O5Pb2Ru (space group I4mm, #107) by HSE06 -> calculated band-gap energy 2.14 eV
CoCrCuF6 (space group P-31c, #163) by r2SCAN+U shifted to the HSE06 gap -> calculated offset of the absorption onset above the band gap 0.02 eV, direct optical absorption onset E_onset at 10 μm⁻¹ 2.49 eV, direct optical absorption coefficient α at λ = 589 nm 0.00 per μm, ideal solar cell efficiency for a 0.5 μm thick absorber with direct absorption only 13.1 %
MnO6SnTe (space group P-31c, #163) by r2SCAN+U shifted to the HSE06 gap -> n∞ 1.93, high-frequency dielectric constant ε∞ 3.72, index of refraction at 589 nm 1.97, zero-frequency electronic birefringence Δn(0) 0.068, birefringence at 589 nm 0.067, Abbe number 29
Sr2Bi2O2Se3 (space group C2/m), Se vacancy, site 4i at 0.37 0 0.29 by r2SCAN with HSE06 band edges (remark: further charges may be stable) -> (+2/0) thermodynamic transition level above the valence band edge 0.81 eV, (+2/0) thermodynamic transition level below the conduction band edge 0.88 eV